When Ba4Y2Cu5PdO14 (Fmmm, no. 69) is calculated with DFT-r2SCAN, the ΔE_hull is 20 meV per atom, the cohesive energy (E_coh) is 5.11 eV per atom, the DOS(EF) is 0.25 per eV per atom, the Sommerfeld parameter γ from the bare DOS at EF is 15.3 mJ/(mol K²) and the D_calc is 6.56 g/cc.
When EuAgTiO4 (Pbcm) is calculated with DFT-r2SCAN, the ΔE_hull is 92 meV per atom, the cohesive energy (E_coh) is 5.58 eV per atom, the DOS(EF) is 0.04 per eV per atom, the Sommerfeld parameter γ from the bare DOS at EF is 0.70 mJ/(mol K²) and the D_calc is 6.87 g/cc.
We ran DFT-r2SCAN on Sc6Co2Bi (Immm, no. 71) and found that its ΔE_hull is 48 meV per atom, its cohesive energy (E_coh) is 4.30 eV per atom, its DOS(EF) is 0.62 per eV per atom, its Sommerfeld parameter γ from the bare DOS at EF is 13.23 mJ/(mol K²), its D_calc is 5.31 g/cc and its formation energy with SOC is -0.300 eV per atom.
We ran DFT-r2SCAN on UWC2 (Pnma, no. 62) and found that its ΔE_hull is 0.0 meV per atom, its cohesive energy (E_coh) is 7.54 eV per atom, its DOS(EF) is 0.56 per eV per atom, its Sommerfeld parameter γ from the bare DOS at EF is 5.28 mJ/(mol K²), its D_calc is 14.58 g/cc and its formation energy with SOC is -0.414 eV per atom.
We ran DFT-r2SCAN on CoPd4Cu (P4/mmm, no. 123) and found that its ΔE_hull is 5 meV per atom, its cohesive energy (E_coh) is 4.22 eV per atom, its DOS(EF) is 0.76 per eV per atom, its Sommerfeld parameter γ from the bare DOS at EF is 10.74 mJ/(mol K²) and its D_calc is 10.99 g/cc.
When Y3MgC3 (Pmma) is calculated with r2SCAN+rVV10, the ΔE_hull is 0.0 meV per atom, the cohesive energy (E_coh) is 5.84 eV per atom, the DOS(EF) is 0.28 per eV per atom, the Sommerfeld parameter γ from the bare DOS at EF is 4.62 mJ/(mol K²) and the D_calc is 4.07 g/cc.
When Sr2Eu2Bi2O (I4/mmm) is calculated with r2SCAN+rVV10, the ΔE_hull is 0.0 meV per atom, the cohesive energy (E_coh) is 4.13 eV per atom, the DOS(EF) is 0.07 per eV per atom, the Sommerfeld parameter γ from the bare DOS at EF is 1.05 mJ/(mol K²), the D_calc is 7.21 g/cc and the formation energy with SOC is -1.735 eV per atom.
When DyZn5Al3 (I4/mmm, no. 139) is calculated with DFT-r2SCAN, the ΔE_hull is 14 meV per atom, the DOS(EF) is 0.21 per eV per atom, the Sommerfeld parameter γ from the bare DOS at EF is 4.50 mJ/(mol K²) and the D_calc is 6.42 g/cc.
We ran DFT-r2SCAN on Li3In2 (R-3m) and found that its ΔE_hull is 0.0 meV per atom, its cohesive energy (E_coh) is 2.28 eV per atom, its DOS(EF) is 0.20 per eV per atom, its Sommerfeld parameter γ from the bare DOS at EF is 2.35 mJ/(mol K²) and its D_calc is 4.39 g/cc.
When GaTi2V2S8 (Imm2, no. 44) is calculated with DFT-r2SCAN, the ΔE_hull is 0.0 meV per atom, the cohesive energy (E_coh) is 4.81 eV per atom, the DOS(EF) is 0.05 per eV per atom, the Sommerfeld parameter γ from the bare DOS at EF is 1.7 mJ/(mol K²) and the D_calc is 3.56 g/cc.
We ran DFT-r2SCAN on Nd5Si3C (P63/mcm, no. 193) and found that its ΔE_hull is 90 meV per atom, its DOS(EF) is 0.93 per eV per atom, its Sommerfeld parameter γ from the bare DOS at EF is 19.71 mJ/(mol K²) and its D_calc is 5.98 g/cc.
We ran DFT-r2SCAN on Co3Ge (Cmcm, no. 63) and found that its ΔE_hull is 60 meV per atom, its cohesive energy (E_coh) is 4.51 eV per atom, its DOS(EF) is 0.55 per eV per atom, its Sommerfeld parameter γ from the bare DOS at EF is 5.24 mJ/(mol K²) and its D_calc is 9.17 g/cc.